DFT results

We ran r2SCAN on CsZnSb (P2₁/c, #14) and found that its cell volume V is 454.6 Å³, its number of atoms in the cell is 12 and its volume per atom is 37.88 Å³.
We ran r2SCAN on Bi₃Ru₃O₁₁ (Pn-3, #201) and found that its volume of the unit cell (68 atoms) is 807.2 Å³.